DFT results

With DFT-r2SCAN, we obtain for cristobalite-type BAsO4 (I-4) (+0.5% biaxial strain in the (001) plane) an out-of-plane strain normal to (001) of -0.409 %.

Calculations on zinc-blende GaAs (ε_biax = +4.5% in the (001) plane) with DFT-PBEsol (remark: doubtful) yield an out-of-plane strain normal to (001) of -4.240 %.

With DFT-PBEsol, we obtain for ε-HfH2 (ε_biax = -0.8% in the (001) plane) an out-of-plane strain normal to (001) of 1.094 %.

With DFT-PBEsol, we obtain for MoCSi (I4mm, #107) (ε_biax = -0.8% in the (001) plane) an out-of-plane strain normal to (001) of 0.482 %.

Calculations on Cu2S (I4_1/amd, #141) (ε_biax = +2.25% in the (001) plane) with DFT-PBEsol yield an out-of-plane strain normal to (001) of -2.828 %.